Simulation summary

TeI2 (tellurium(II) iodide) [C2/m] by r²SCAN+rVV10 -> maximum eigenvalue of the hole effective-mass tensor 4.58 m_0, splitting between the top two valence bands at the VBM 1.92 eV, smallest splitting between the lowest and next conduction bands near the conduction band minimum 0.10 eV, minimum energy spacing between the highest and second-highest valence bands near the band edge 1.47 eV, average effective mass of the heavier carrier 0.91 m_0
NaLiSiF6 [P312] by r²SCANh -> theoretical band-gap energy 10.04 eV